Crystal & Symmetry & Theory & Result \\
\hline
InPS4 & I-4 & r²SCAN0 & volume of the unit cell (12 atoms) 296.0 Å³; volume per atom 24.67 Å³ \\
Co$_{3}$Pd & Pm-3m & SevenNet-0 (machine-learned potential) & volume of the unit cell 48.42 Å³; number of atoms in the cell 4 \\
Hg$_{6}$Se$_{5}$Te & P3m1 & PET-MAD-S 1.6 (machine-learned potential) & volume of the unit cell 368.6 Å³; number of atoms in the cell 12 \\
LaMnSb$_{2}$ & P4/nmm & r²SCAN+rVV10 & volume of the unit cell (8 atoms) 211.0 Å³ \\
RbLiUCl$_{6}$ & P-31c & r²SCAN+U & volume of the unit cell (Z = 2) 582.3 Å³ \\
wurtzite-stannite Cu$_{2}$CdSiS$_{4}$ & - & DFT (r2SCAN) & volume of the unit cell 305.8 Å³; number of atoms in the cell 16; volume per atom 19.11 Å³ \\
ScAuZn & P6$_{3}$/mmc & DFT-PBE & volume of the unit cell 109.2 Å³; number of atoms in the cell 6 \\
2H-silicon carbide & - & DFT (LDA) & volume of the unit cell 40.83 Å³; number of formula units Z 2 \\